DFT results

Formula & Symmetry & Theory & Remark & Result \\
\hline
MnSbSe4 & C2/m, no. 12 & r2SCAN+rVV10 & the magnetic order is undecided & maximum local magnetic moment 3.16 Bohr magnetons; μ0M 0.00 T; absolute value of the spin polarization at EF 0.00 %; energy change from FM to the most stable non-FM ordering 0.0 meV per magnetic atom \\
C6H16Br2GeP2 & C2/c, no. 15 & r2SCAN+rVV10 & - & calculated Eg 3.69 eV \\